Calculated properties

| Formula | System | Functional | Remark | Result | lab value |
|---|---|---|---|---|---|
| monoclinic NbSb2(001) deposited on rhombohedral CaPdF6(01-12) | - | r2SCAN+rVV10 with HSE06 band edges | this method failed a lab check: a barrier's change between two metals on one substrate | n-type Schottky barrier height 1.42 eV; p-type Schottky barrier height 3.01 eV | - |
| CoSi2(001)/Si0.5Ge0.5(001) interface with Mo substituted for Co | incorporated dose: 1.62x10^14 at/cm2 | hybrid DFT (HSE06) | a lone dopant may differ; an idealized interface; the same calculation in r2SCAN failed its lab check | ΦBn 0.71 eV; ΦBp 0.22 eV | - |
| Pt(111) on HfO2(−111) (baddeleyite structure) | - | r2SCAN+rVV10 with HSE06 band edges | - | n-type Schottky barrier height 2.75 eV | Pt on HfO2: Schottky barrier for electrons 3.3 eV (film, from band gap minus valence band offset, XPS) |
| 4H-SiC(000-1)–Er5Ga3 interface | - | r2SCAN with HSE06 band edges | this method failed its lab check; 4f levels left out | n-type Schottky barrier height 1.92 eV; p-type Schottky barrier height 1.22 eV | - |